Computed values

HSE12 run on cubic BInTi3 (space group Pm-3m) finished: unit cell volume = 78.94 Å³, number of formula units Z = 1
r2SCAN meta-GGA run on cubic iron (space group Fm-3m) (remark: doubtful) finished: unit cell volume (4 atoms) = 39.73 Å³, volume per atom = 9.931 Å³
MS-B86bl run on cubic Al2OTi6 (space group Fm-3m) finished: unit cell volume = 548.2 Å³, number of formula units Z = 4
r2SCAN meta-GGA run on BaSr7Au4 (space group P3m1) finished: unit-cell volume (12 atoms) = 519.6 Å³
r²SCAN+rVV10 run on monoclinic PdPt5Te12 (space group C2/m) finished: unit cell volume (36 atoms) = 941.8 Å³
HSEsol run on orthorhombic Ag3Cu2 (space group Fmmm) finished: unit cell volume (20 atoms) = 295.1 Å³, volume per atom = 14.75 Å³
DFT-LDA run on orthorhombic C2N2S (space group Cmce) finished: unit cell volume (40 atoms) = 697.8 Å³
HISS run on Zr6MnPb2 (space group P-62m) finished: conventional cell volume (Z = 1) = 197.7 Å³
r2SCAN meta-GGA run on orthorhombic Au2Ba8Pd3 (space group Cmmm) finished: unit-cell volume = 964.6 Å³, number of atoms in the cell = 26
r2SCAN meta-GGA run on orthorhombic scandium aluminate (space group Pnma) finished: conventional cell volume = 224.2 Å³, number of formula units Z = 4
DFT-LDA run on D019 SnTi3 finished: unit-cell volume (Z = 2) = 134.8 Å³
r²SCAN+rVV10 run on hexagonal Nb4S8Ti (space group P63/mmc) finished: cell volume V = 469.0 Å³, number of formula units Z = 2, volume per atom = 18.04 Å³
HSE06 hybrid DFT run on hexagonal AuGaZr (space group P63mc) finished: unit-cell volume (Z = 2) = 111.2 Å³
r2SCAN meta-GGA run on tetragonal MoRh2W (space group P4/mmm) finished: unit-cell volume = 58.53 Å³, number of atoms in the cell = 4
r2SCAN meta-GGA run on RbB4N4 (space group P-6m2) finished: cell volume V (9 atoms) = 179.4 Å³, volume per atom = 19.93 Å³
r2SCAN meta-GGA run on MgCdS2 (space group P3m1) finished: unit cell volume = 96.14 Å³, number of formula units Z = 1